- BiIn2Se4 [P4/nnc], interstitial hydrogen atom (H_i): r2SCAN+rVV10 with HSE06 band edges zero-phonon line (ZPL) for hole capture at q = 0 1.25 eV, dFC (hole capture, initial charge state 0) 0.67 eV, emission peak energy for radiative hole capture in charge state 0 0.58 eV, emission FWHM at 300 K for hole capture in charge state 0 0.45 eV
- Au3VTe4 [P-43m], in the Ag3VTe4 lattice: DFT-HSE06 theoretical minimum direct band gap 1.275 eV
- Ni4Co4Si3Ge [Pm]: DFT-PBEsol theoretical VBM–CBM gap 0.0 eV
- La2MnCo2 [Immm]: DFT-r2SCAN principal EFG component Vzz at the La site 6.61 ×10²¹ V/m², La quadrupolar asymmetry parameter ηQ 0.43, La quadrupolar coupling constant CQ (absolute value) 32.9 MHz, highest ν_NQR(La) 6.92 MHz, principal EFG component Vzz at the Mn site 7.72 ×10²¹ V/m², Mn quadrupolar asymmetry parameter ηQ 0.26
- film of Ca(100) [Fm-3m] on Ba3SnO(100) [Pm-3m], coincidence cell 2: r2SCAN+rVV10 work of separation per unit area 1.15 J m⁻², minimum distance across the interface d_min 3.62 angstrom, contact potential -0.178 eV
- Mg4CdS5 [I-4m2], sulfur-on-cadmium antisite (SCd): r2SCAN with HSE06 band edges zero-phonon line (ZPL) for hole capture at q = -1 2.27 eV, dFC (hole capture, initial charge state -1) 1.01 eV, mean energy of the phonons coupled to hole capture by a centre of charge -1 24 meV, lower bound on the electron–phonon coupling strength (Huang–Rhys S) for hole capture at defect charge -1 41.5, classical barrier ΔEb for non-radiative hole capture in the -1 charge state 0.40 eV, emission peak energy for radiative hole capture in charge state -1 1.27 eV
- CaMg30VO32 [P4/mmm]: r2SCAN+U V quadrupolar coupling constant CQ (absolute value) 0.752 MHz, highest ν_NQR(V) 0.161 MHz
- FeInO3 [Pnma]: r2SCAN+U dNN(Fe–O) 1.99 angstrom, dNN(In–O) 2.14 angstrom
- La5Sn2NTe [P4/mmm]: r2SCAN+rVV10 shear modulus G 26.3 GPa, elastic modulus 69.1 GPa, Poisson's ratio (μ) 0.31, volumetric mass density 6.33 g/cm^3, inverse volume compressibility 61.8 GPa, universal anisotropy 0.74
- BaCdGe [P6_3/mmc]: DFT-r2SCAN Ba-5d N(EF) per eV per Ba atom 0.16, Cd-4d N(EF) per eV per Cd atom 0.002, Ge-4s N(EF) per eV per Ge atom 0.00, Ge-4p N(EF) per eV per Ge atom 0.064
- YAg2In [P6_3/mmc]: DFT-r2SCAN dip position in the reflection spectrum 710 nm, reflectance R(λ_dip) 38 %
- ML WS2 with a Ti0.8Hf0.2O2 overlayer: r2SCAN with hybrid band edges (remark: a learned potential made the glass; this method failed its lab check) valence-band offset (WS2 minus Ti0.8Hf0.2O2) 2.522 eV
- Ti6SiC2 [P-6]: DFT-HSE06 theoretical VBM–CBM gap 0.0 eV
- FeSbS [Pbca]: DFT-r2SCAN E_above_hull 127 meV atom⁻¹, cohesive energy Ec 3.63 eV per atom, volumetric mass density 7.12 g/cm^3, formation energy with SOC -0.238 eV per atom; vs experimental value: FeSbS (gudmundite, P21/c): density = 6.72 g/cm³ (measured on natural mineral)
- Ni2GaO4 [Fd-3m]: r2SCAN+U 2p orbital population per O atom (occupied states) 5.0, centroid of the occupied O 2p PDOS (EF = 0) -3.65 eV
- PuCl2F [R3m]: r2SCAN+rVV10 dNN(Pu–F) 2.35 angstrom, dNN(Pu–Cl) 2.92 angstrom, dNN(Cl–F) 2.93 angstrom
- Al2SbAs [P4/mmm], under uniaxial strain of +2.4% in the [110] direction, other dimensions fixed: DFT-PBEsol (remark: doubtful) E(ε) − E(0) 5.188 meV atom⁻¹
- GaPSe4 [P222]: r2SCAN+rVV10 shifted to the HSE06 gap theoretical excess of the optical onset over the energy gap 0.21 eV, direct optical absorption onset E_onset at 10 μm⁻¹ 3.11 eV, optical absorption coefficient for vertical transitions at a wavelength of 589 nm 0.00 per μm, ideal PCE at 0.5 μm absorber thickness (direct transitions only) 7.9 %
- MgAgAs-type ErPdSb: DFT-r2SCAN density-of-states mass of conduction electrons 2.4 m_e, NC (300 K) 9.6e+19 cm⁻³, energy separation to the next conduction band 1.84 eV, hole mass 0.20 m_e, hole density-of-states effective mass 0.61 m_e, valence band effective density of states Nv at 300 K 1.2e+19 cm⁻³
- monoclinic zirconium dioxide, complex of a hafnium atom occupying a zirconium lattice site and a germanium atom occupying a zirconium lattice site (HfZr–GeZr): PBE0 binding energy Eb (positive means attraction) for (Ge_Zr-Hf_Zr)^{+1} formed from Ge_Zr^{+1} + Hf_Zr^{0} 0.02 eV, binding energy Eb (positive means attraction) for (Ge_Zr-Hf_Zr)^{0} formed from Ge_Zr^{0} + Hf_Zr^{0} 0.01 eV, binding energy Eb (positive means attraction) for (Ge_Zr-Hf_Zr)^{-2} formed from Ge_Zr^{-2} + Hf_Zr^{0} 0.02 eV
- ThCl4 [I41/amd]: r2SCAN and r2SCAN+rVV10 electronic dielectric constant 3.63, ionic dielectric constant 5.91, index of refraction (n) 1.91, birefringence 0.088, sub-gap reflectivity R 0.097, electronic polarizability 15.1 Å³ per formula unit
- Ta2V3P2 [C2/m]: DFT-r2SCAN reflectance (λ = 450 nm) 51 %, reflectance (λ = 550 nm) 53 %, reflectance (λ = 633 nm) 57 %, reflectance (λ = 650 nm) 58 %
- YCoSi [Pnma], (101) surface: RPBE (remark: on (101), next to Co and Y) RPBE activation energy for N2 dissociation from the gas phase 0.03 eV
- C14H12MnN2O4S [P-1]: r2SCAN+rVV10 mean N Bader volume 12.9 Å³, mean H Bader volume 5.8 Å³, mean Mn Bader volume 10.8 Å³, mean C Bader volume 9.3 Å³, mean O Bader volume 15.3 Å³, mean S Bader volume 26.3 Å³